Computed values

Crystal; Space group; Functional; Remark; Result
Cd3Ga2As2Se2S; Pmn21; r2SCAN; -; magnetic moment 0.00 μB per formula unit
niobium telluride Nb3Te4; C2/m; r2SCAN; -; total spin moment 0.00 μB/formula unit
intermetallic Pd2Co3In2; C2/m; LDA; another spin order may be lower; magnetic moment 4.25 μB/formula unit
platinum antimonide Pt2Sb3; R-3; r2SCAN; -; total spin moment 0.00 μB per formula unit
barium zinc oxide Ba6Zn2O; P21/c; r2SCAN+rVV10; the magnetic order is undecided; magnetic moment 0.39 μB per formula unit
intermetallic TiMnRh2; P4/mmm; WC; not the ground state; net moment 3.99 μB/formula unit
AlAsO4; Cmcm; PBEsol; -; magnetic moment 0.00 μB per formula unit
ThGeOTe2; P4/nmm; r2SCAN+rVV10; -; net moment 0.00 μB per formula unit
yttrium iridium telluride Y3IrTe2; P-3m1; r2SCAN; -; magnetic moment per formula unit 0.00 μB
K2NaMnBr5; Cmc21; r2SCAN+U+rVV10; -; magnetic moment 0.00 μB/formula unit
intermetallic NiAg9; P-6m2; r2SCAN; -; net magnetic moment 0.48 μB per formula unit
Na2B4O7; I41cd; r2SCAN; -; net moment 0.00 μB per formula unit